We ran DFT (r2SCAN) on As1 Ga1 In1 P1 (space group P3m1) and found that its conventional cell volume (4 atoms) is 97.01 Å³.

We ran HSE06+D3(BJ) on Br1 Sb1 Te1 (space group P3m1) and found that its unit cell volume (Z = 1) is 92.94 Å³ and its volume per atom is 30.98 Å³.

We ran DFT (r2SCAN) on Bi1 Co7 Si16 (space group Fm-3m) and found that its unit cell volume (Z = 4) is 1307 Å³ and its volume per atom is 13.61 Å³.

We ran DFT-PBEsol on Co1 Ni2 Pt1 Si4 (space group P2_1/m) and found that its unit cell volume (16 atoms) is 201.9 Å³ and its volume per atom is 12.62 Å³.

When Ag3CuF6 (space group R-3) is calculated with DFT (r2SCAN), the unit cell volume (hexagonal axes) is 868.2 Å³, the number of formula units Z is 6 and the volume per atom is 14.47 Å³.

We ran PET-MAD-S 1.6 (machine-learned potential) on Cs1 F6 Sb1 (space group Fm-3m) and found that its unit cell volume (32 atoms) is 924.4 Å³.

We ran HISS on MnCo (space group Pnma) and found that its unit-cell volume (8 atoms) is 77.72 Å³ and its volume per atom is 9.714 Å³.

We ran DFT (r2SCAN) on La5 O6 (space group C2/m) and found that its unit cell volume (Z = 2) is 402.8 Å³ and its volume per atom is 18.31 Å³.